With r2SCAN, we obtain for a (01-18)-oriented surface of lithium nitrate (LiNO3) (R-3c, No. 167) a specific surface energy of 0.30 J m-2.

With r²SCAN+U, we obtain for β-BaV2(P2O7)2(01-1) (terminated by O (out of VO), with V (out of VO) and O beneath) a specific surface energy of 0.76 J m-2.